Simulation summary

## Ba6MgZn2In3 (Immm)
PBEsol results
unit cell volume (Z = 2): 843.5 Å³

## GaAl5N4P2 (P3m1)
PBEsol results
cell volume (12 atoms): 159.5 Å³

## Co2Zn2Al (I4/mmm)
r2SCAN+rVV10 results
conventional cell volume (Z = 2): 118.7 Å³

## Ru₄Ca₄BC₃ (I4mm, #107)
r2SCAN results
cell volume (Z = 2): 463.0 Å³

## rock-salt KCl (Fm-3m)
RPBE results
unit-cell volume: 285.2 Å³
number of formula units Z: 4
volume per atom: 35.65 Å³

## CaSnTe2 (R-3m)
LDA results
unit-cell volume (hexagonal axes): 369.9 Å³
number of atoms in the cell: 12

## Sillén-type BiBaO₂Br (Cmcm, #63)
r2SCAN+rVV10 results
unit cell volume (Z = 4): 453.6 Å³

## ZrBa₂GeO₆ (Fm3̄m, #225)
PBEsol results
unit cell volume: 522.3 Å³
number of formula units Z: 4